At the PBEsol+U level, PrAlO3 [R-3c, No. 167] shows a volume of the unit cell (hexagonal axes, 30 atoms) of 319.3 Å³. According to DFT-PBE, Cs2CaSn4 [Cmcm, No. 63] has a unit cell volume (Z = 4) of 1357 Å³. At the DFT-r2SCAN level, Mg2HfZr2 [I4/mmm] shows a unit cell volume of 226.3 Å³ and a number of formula units Z of 2. According to SevenNet-l3i5 (machine-learned potential), B3 ZnO has a volume of the unit cell of 99.09 Å³ and a number of atoms in the cell of 8. According to DFT-r2SCAN, Rh2Se3 [Pbcn, No. 60] has a volume of the unit cell of 366.6 Å³ and a number of atoms in the cell of 20. According to AM05, TlPbI3 [Cmcm, No. 63] has a unit cell volume of 829.8 Å³, a number of atoms in the cell of 20 and a volume per atom of 41.49 Å³. At the DFT-PBEsol level, Ga10AlSbP12 [P1, No. 1] shows a unit cell volume of 494.8 Å³ and a number of formula units Z of 1. At the SevenNet-0 (machine-learned potential) level, AlB2N2P [I-4m2, No. 119] (remark: doubtful: it relaxed to a cell whose proportions differ from the given one's by over 8%) shows a volume of the unit cell (Z = 2) of 108.7 Å³. According to rev-vdW-DF2, AuTlCl4 [C2/m] has a cell volume V of 350.4 Å³, a number of atoms in the cell of 12 and a volume per atom of 29.20 Å³. At the DFT (LDA) level, LaCoPb [P4/nmm, No. 129] shows a volume of the conventional unit cell (Z = 2) of 139.5 Å³ and a volume per atom of 23.24 Å³. At the HSE06+D3 level, GaS [C2/m, No. 12] shows a cell volume of 502.1 Å³ and a number of formula units Z of 12. According to DFT-r2SCAN, TbAs [Fm-3m, No. 225] (remark: doubtful: the cell isn't fully relaxed) has a conventional cell volume (Z = 4) of 198.0 Å³. According to DFT (LDA), SnSi7 [P-4m2, No. 115] has a unit cell volume of 169.7 Å³ and a number of formula units Z of 1. At the DFT-r2SCAN level, Fe5Pt4 [I4/mmm, No. 139] shows a volume of the unit cell of 248.0 Å³ and a number of atoms in the cell of 18. According to DFT-r2SCAN, La2Tl [Pnma, No. 62] has a cell volume V of 399.5 Å³ and a number of formula units Z of 4. According to DFT (LDA), Ca2SnSeS2 [C2, No. 5] has a cell volume V (24 atoms) of 558.2 Å³. According to revPBE, FeB-type YPt has a conventional cell volume (Z = 4) of 182.1 Å³ and a volume per atom of 22.76 Å³. According to r2SCAN+rVV10, Na2BaSbH [P4/mmm, No. 123] has a cell volume (5 atoms) of 131.9 Å³ and a volume per atom of 26.38 Å³. At the DFT-PBEsol level, BiSbO4 [Cmmm, No. 65] shows a volume of the unit cell (12 atoms) of 171.6 Å³. According to rigid-ion Morse (force field), Zr2GeSiO8 [Cmm2] has a cell volume of 258.8 Å³ and a number of formula units Z of 2. At the DFT-PBEsol level, Pb2SnSe3 [C2/m, No. 12] shows a volume of the unit cell (24 atoms) of 664.4 Å³. According to PET-OMat-S (machine-learned potential), PdS [P4_2/mmc, No. 131] has a cell volume of 77.29 Å³ and a number of formula units Z of 2. According to revPBE, ordered Mg2Sn0.5Ge0.5 [P4/mmm, No. 123] has a volume of the unit cell (6 atoms) of 149.3 Å³ and a volume per atom of 24.88 Å³. At the r2SCAN+rVV10 level, AlB3N2P2 [Pmm2] shows a unit cell volume of 105.4 Å³ and a number of atoms in the cell of 8. At the r2SCAN+D4 level, In4NPAs2 [I-4, No. 82] shows a unit cell volume of 379.4 Å³ and a number of atoms in the cell of 16. At the r2SCAN+rVV10 level, Ba2ZnSe3 [Pnma, No. 62] shows a conventional cell volume (24 atoms) of 707.3 Å³. At the DFT-r2SCAN level, Sc3Ni4Si4 [Immm, No. 71] shows a unit-cell volume (Z = 2) of 310.0 Å³. According to DFT-PBE, Cd4SeS2Te [Pm, No. 6] has a conventional cell volume of 234.4 Å³, a number of formula units Z of 1 and a volume per atom of 29.30 Å³. At the DFT (LDA) level, Al3NPAs [P3m1, No. 156] shows a volume of the unit cell (Z = 1) of 102.8 Å³. At the DFT-PBE level, LuAgSn [P-62m, No. 189] shows a unit-cell volume of 206.8 Å³ and a number of atoms in the cell of 9. According to DFT-r2SCAN, Sr2CrRuO8 [I-4m2] has a cell volume of 384.5 Å³, a number of atoms in the cell of 24 and a volume per atom of 16.02 Å³. According to PET-OMat-S (machine-learned potential), Cu3Au-type PdCu3 has a unit-cell volume (Z = 1) of 51.07 Å³.